{"formula": "SrPd2Si", "sg": "Cmcm", "xc": "DFT (r2SCAN)", "states at the Fermi level per eV per atom of its element (Sr 4d)": 0.29, "states at the Fermi level per eV per atom of its element (Pd 4d)": 0.22, "states at the Fermi level per eV per atom of its element (Si 3p)": 0.50}
{"formula": "Rh5Te8", "sg": "P-3m1", "xc": "DFT (r2SCAN)", "states at the Fermi level per eV per atom of its element (Rh 4d)": 0.84, "states at the Fermi level per eV per atom of its element (Te 5s)": 0.037, "states at the Fermi level per eV per atom of its element (Te 5p)": 0.55}
{"formula": "FeIrAs6", "sg": "C2/m", "xc": "DFT (r2SCAN)", "states at the Fermi level per eV per atom of its element (Fe 3d)": 0.089, "states at the Fermi level per eV per atom of its element (Ir 5d)": 0.012, "states at the Fermi level per eV per atom of its element (As 4s)": 0.002, "states at the Fermi level per eV per atom of its element (As 4p)": 0.018}
{"formula": "Zr3SnN", "sg": "Cmcm", "xc": "DFT (r2SCAN)", "states at the Fermi level per eV per atom of its element (Zr 4d)": 0.55, "states at the Fermi level per eV per atom of its element (Sn 5s)": 0.009, "states at the Fermi level per eV per atom of its element (Sn 5p)": 0.16, "states at the Fermi level per eV per atom of its element (N 2p)": 0.035}
{"formula": "TaNbNi14", "sg": "P4/mmm", "xc": "DFT (r2SCAN)", "states at the Fermi level per eV per atom of its element (Ta 5d)": 0.21, "states at the Fermi level per eV per atom of its element (Nb 4d)": 0.29, "states at the Fermi level per eV per atom of its element (Ni 3d)": 0.77}
{"formula": "Mg4Ag3Zn2", "sg": "C2/m", "xc": "DFT (r2SCAN)", "states at the Fermi level per eV per atom of its element (Ag 4d)": 0.024, "states at the Fermi level per eV per atom of its element (Zn 3d)": 0.003}
{"formula": "strontium monosilicide", "sg": "Pnma", "xc": "DFT (r2SCAN)", "states at the Fermi level per eV per atom of its element (Sr 4d)": 0.25, "states at the Fermi level per eV per atom of its element (Si 3p)": 0.10}
{"formula": "Pd2Pt3Zn2", "sg": "C2/m", "xc": "DFT (r2SCAN)", "states at the Fermi level per eV per atom of its element (Pd 4d)": 0.41, "states at the Fermi level per eV per atom of its element (Pt 5d)": 0.67, "states at the Fermi level per eV per atom of its element (Zn 3d)": 0.009}